Calculated properties

Crystal; Symmetry; Method; Melting temperature from a universal interatomic potential [K]; Heat of fusion by a universal potential [kJ/mol]; Solid-to-liquid volume change predicted by a foundation-model potential [%]
Nb2MoSi2; P4/mbm; PET-MAD, by thermodynamic integration; 2115; 179.5; 4.9